Simulation summary

Calculations on monoclinic mercury zinc sulfide (HgZn₂S₃) [P2₁, no. 4] with vdW-DF3-opt1 yield a theoretical Eg of 0.62 eV.
With DFT (r2SCAN), we obtain for the (100) surface of δ-HgTi₃ (TiHg-terminated, with 2 Ti beneath) a work function of 3.87 eV.
Calculations on the (111) surface of antifluorite potassium polonide (4.8 Å thick) with hybrid DFT (HSE06) yield a surface ionization energy of 3.75 eV.
Calculations on monoclinic palladium gallium telluride (Pd₂GaTe) [P2₁/c, no. 14] with r2SCAN, for the best-conducting or the mean polarisation yield a lowest plasmon excitation energy (polarization-averaged or polarized along the best-conducting direction) of 15.66 eV.